DFT results

With HSE06+SOC, we obtain for Zr2RuPtSb2 (I-42d) an intrinsic a-axis thermopower at 900 K of 88 uV/K and a thermopower S (undoped, c direction, 900 K) of 384 uV/K. Calculations on Pt4SeS3 (P-4m2, tetragonal) with r2SCAN+SOC (remark: The undoped crystal's own electrons and holes change the coefficient by 10 μV/K or more up to 10¹⁸ per cm³ at 600 K and up to 10¹⁹ at 900 K, and the second set's often at heavier doping and lower temperature too. Those values hang on the gap, and on giving electrons and holes the same relaxation time. r2SCAN usually makes a gap too narrow. HSE06 gives these bands a gap of 1.44 eV) yield an intrinsic a-axis thermopower at room temperature of 410 uV/K, an intrinsic a-axis thermopower at 600 K of 158 uV/K, an intrinsic a-axis thermopower at 900 K of 79 uV/K, a thermopower S (undoped, c direction, 300 K) of -792 uV/K, a thermopower S (undoped, c direction, 600 K) of -314 uV/K and a thermopower S (undoped, c direction, 900 K) of -206 uV/K. With HSE06+SOC, we obtain for Cu2ZnGeSe2S2 (Pmn21) an undoped Seebeck coefficient at 900 K of -479 uV/K. With HSE06+SOC, we obtain for Zn4CdTe4Se (Imm2, orthorhombic) an intrinsic a-axis thermopower at 900 K of -504 uV/K, a Seebeck coefficient S_b of the undoped material at 900 K of -768 uV/K and a thermopower S (undoped, c direction, 900 K) of -645 uV/K. Calculations on Ag2GeTeS2 (Imm2, orthorhombic) with r2SCAN+SOC (remark: The undoped crystal's own electrons and holes change the coefficient by 10 μV/K or more up to 10¹⁸ per cm³ at 600 K and up to 10¹⁹ at 900 K, and the second set's often at heavier doping and lower temperature too. Those values, of which some even have their sign reversed, hang on the gap, and on giving electrons and holes the same relaxation time. r2SCAN usually makes a gap too narrow. HSE06 gives these bands a gap of 0.97 eV) yield an undoped Seebeck coefficient at room temperature of -296 uV/K, an undoped Seebeck coefficient at 600 K of -211 uV/K and an undoped Seebeck coefficient at 900 K of -187 uV/K. With HSE06+SOC, we obtain for CoHfP (Pnma, orthorhombic) an intrinsic a-axis thermopower at room temperature of 22 uV/K, an intrinsic a-axis thermopower at 600 K of 34 uV/K, an intrinsic a-axis thermopower at 900 K of 22 uV/K, a Seebeck coefficient S_b of the undoped material at room temperature of -27 uV/K, a Seebeck coefficient S_b of the undoped material at 600 K of -34 uV/K and a Seebeck coefficient S_b of the undoped material at 900 K of -38 uV/K. Calculations on WYN3 (P21/m, monoclinic) with r2SCAN+SOC yield an undoped Seebeck coefficient along the best-conducting direction at 900 K of -414 uV/K, a thermoelectric power of the undoped crystal along its second-best conducting axis at 900 K of -137 uV/K and an undoped Seebeck coefficient along the third-best conducting direction at 900 K of -158 uV/K. With r2SCAN+SOC, we obtain for NbCoSn (F-43m) (remark: The undoped crystal's own electrons and holes change the coefficient by 10 μV/K or more up to 10¹⁹ per cm³ at 900 K, and the second set's often at heavier doping and lower temperature too. Those values hang on the gap, and on giving electrons and holes the same relaxation time. HSE06 gives these bands a gap of 1.41 eV) an undoped Seebeck coefficient at 600 K of 111 uV/K and an undoped Seebeck coefficient at 900 K of 39 uV/K. Calculations on BeGeSb2 (I-42d) with r2SCAN+SOC (remark: The undoped crystal's own electrons and holes change the coefficient by 10 μV/K or more up to 10¹⁹ per cm³ at 300 K, up to 10¹⁹ at 600 K and up to 10²⁰ at 900 K, and the second set's often at heavier doping and lower temperature too. Those values hang on the gap, and on giving electrons and holes the same relaxation time. r2SCAN usually makes a gap too narrow. HSE06 gives these bands a gap of 0.36 eV) yield an undoped Seebeck coefficient at room temperature of 22 uV/K, an undoped Seebeck coefficient at 600 K of 25 uV/K and an undoped Seebeck coefficient at 900 K of 23 uV/K. With r2SCAN+SOC, we obtain for LiIrSn4 (I4/mcm) (remark: The undoped crystal's own electrons and holes change the coefficient by 10 μV/K or more up to 10²¹ per cm³ at 300 K, up to 10²¹ at 600 K and up to 10²¹ at 900 K, and the second set's often at heavier doping and lower temperature too. Those values, of which some even have their sign reversed, hang on the overlap, and on giving electrons and holes the same relaxation time. HSE06 gives these bands no gap) an undoped Seebeck coefficient at room temperature of -21 uV/K, an undoped Seebeck coefficient at 600 K of -19 uV/K and an undoped Seebeck coefficient at 900 K of -14 uV/K. Calculations on Mo5Cu4O17 (P-1, triclinic) with HSE06+SOC (remark: The electrons are so heavy that they may hop rather than move in bands, which the calculation assumes) yield an undoped Seebeck coefficient along the best-conducting direction at 900 K of -175 uV/K, a thermoelectric power of the undoped crystal along its second-best conducting axis at 900 K of -603 uV/K and an undoped Seebeck coefficient along the third-best conducting direction at 900 K of 318 uV/K. Calculations on Sn2Bi2Se5 (P-3m1, trigonal) with HSE06+SOC yield an undoped Seebeck coefficient at room temperature of 79 uV/K, an undoped Seebeck coefficient at 600 K of 110 uV/K and an undoped Seebeck coefficient at 900 K of 90 uV/K. With r2SCAN+SOC, we obtain for DyNiSb (F-43m) (remark: The undoped crystal's own electrons and holes change the coefficient by 10 μV/K or more up to 10¹⁹ per cm³ at 600 K and up to 10²⁰ at 900 K, and the second set's often at heavier doping and lower temperature too. Those values hang on the gap, and on giving electrons and holes the same relaxation time. In the DFT code and without spin-orbit coupling, HSE06 gives these bands a gap of 0.45 eV) an undoped Seebeck coefficient at room temperature of 143 uV/K, an undoped Seebeck coefficient at 600 K of 60 uV/K and an undoped Seebeck coefficient at 900 K of 25 uV/K. With HSE06+SOC, we obtain for RhAuS2 (R-3m, rhombohedral) an intrinsic a-axis thermopower at 900 K of -599 uV/K and a thermopower S (undoped, c direction, 900 K) of -308 uV/K. With HSE06+SOC, we obtain for Mg2Sr2P3 (C2/m, monoclinic) an undoped Seebeck coefficient at 600 K of -46 uV/K and an undoped Seebeck coefficient at 900 K of -42 uV/K. With r2SCAN+SOC, we obtain for SnCu4P10 (R3m, rhombohedral) (remark: The undoped crystal's own electrons and holes change the coefficient by 10 μV/K or more up to 10¹⁸ per cm³ at 600 K and up to 10¹⁹ at 900 K, and the second set's often at heavier doping and lower temperature too. Those values, of which some even have their sign reversed, hang on the gap, and on giving electrons and holes the same relaxation time. r2SCAN usually makes a gap too narrow. HSE06 gives these bands a gap of 1.04 eV) an intrinsic a-axis thermopower at room temperature of -422 uV/K, an intrinsic a-axis thermopower at 600 K of -364 uV/K, an intrinsic a-axis thermopower at 900 K of -299 uV/K, a thermopower S (undoped, c direction, 300 K) of -597 uV/K, a thermopower S (undoped, c direction, 600 K) of -222 uV/K and a thermopower S (undoped, c direction, 900 K) of -103 uV/K. Calculations on Na2PdP2O7 (C2/c) with r2SCAN+SOC (remark: The holes are so heavy that they may hop rather than move in bands, which the calculation assumes) yield an undoped Seebeck coefficient at 900 K of 37 uV/K. With r2SCAN+SOC, we obtain for InCuSr2O3S (P4/nmm, tetragonal) (remark: The undoped crystal's own electrons and holes change the coefficient by 10 μV/K or more up to 10¹⁸ per cm³ at 900 K, and the second set's often at heavier doping and lower temperature too. Those values hang on the gap, and on giving electrons and holes the same relaxation time. r2SCAN usually makes a gap too narrow. HSE06 gives these bands a gap of 2.00 eV) an undoped Seebeck coefficient at 600 K of -720 uV/K and an undoped Seebeck coefficient at 900 K of -491 uV/K. Calculations on AlSr3Sb3 (Cmce, orthorhombic) with HSE06+SOC yield an undoped Seebeck coefficient at 600 K of -52 uV/K and an undoped Seebeck coefficient at 900 K of -37 uV/K. Calculations on HfCu2Te3 (C2/m, monoclinic) with HSE06+SOC yield an undoped Seebeck coefficient at room temperature of 237 uV/K, an undoped Seebeck coefficient at 600 K of 77 uV/K and an undoped Seebeck coefficient at 900 K of 26 uV/K. With r2SCAN+SOC, we obtain for InMo3Se3 (P63/m) (remark: The undoped crystal's own electrons and holes change the coefficient by 10 μV/K or more up to 10²⁰ per cm³ at 300 K, up to 10²⁰ at 600 K and up to 10²⁰ at 900 K, and the second set's often at heavier doping and lower temperature too. Those values, of which some even have their sign reversed, hang on the overlap, and on giving electrons and holes the same relaxation time. r2SCAN can close a real gap. HSE06 gives these bands no gap) an intrinsic a-axis thermopower at 600 K of -51 uV/K, an intrinsic a-axis thermopower at 900 K of -141 uV/K, a thermopower S (undoped, c direction, 300 K) of 11 uV/K, a thermopower S (undoped, c direction, 600 K) of 1 uV/K and a thermopower S (undoped, c direction, 900 K) of -3 uV/K. Calculations on BiBaNa (P-62m, hexagonal) with HSE06+SOC yield an undoped Seebeck coefficient at room temperature of -467 uV/K, an undoped Seebeck coefficient at 600 K of -298 uV/K and an undoped Seebeck coefficient at 900 K of -226 uV/K. With r2SCAN+SOC, we obtain for InSbTe2 (R3m) (remark: The undoped crystal's own electrons and holes change the coefficient by 10 μV/K or more up to 10²⁰ per cm³ at 300 K, up to 10²⁰ at 600 K and up to 10²⁰ at 900 K, and the second set's often at heavier doping and lower temperature too. Those values hang on the overlap, and on giving electrons and holes the same relaxation time. r2SCAN can close a real gap. HSE06 gives these bands no gap) an undoped Seebeck coefficient at room temperature of 14 uV/K and an undoped Seebeck coefficient at 600 K of 13 uV/K. Calculations on Bi2Te3 (P-3m1) with r2SCAN+SOC (remark: The undoped crystal's own electrons and holes change the coefficient by 10 μV/K or more up to 10¹⁹ per cm³ at 300 K, up to 10²⁰ at 600 K and up to 10²⁰ at 900 K, and the second set's often at heavier doping and lower temperature too. Those values, of which some even have their sign reversed, hang on the gap, and on giving electrons and holes the same relaxation time. r2SCAN usually makes a gap too narrow. HSE06 gives these bands a gap of 0.11 eV) yield an intrinsic a-axis thermopower at room temperature of -108 uV/K, an intrinsic a-axis thermopower at 600 K of -72 uV/K, an intrinsic a-axis thermopower at 900 K of -53 uV/K, a thermopower S (undoped, c direction, 300 K) of 390 uV/K, a thermopower S (undoped, c direction, 600 K) of 294 uV/K and a thermopower S (undoped, c direction, 900 K) of 256 uV/K.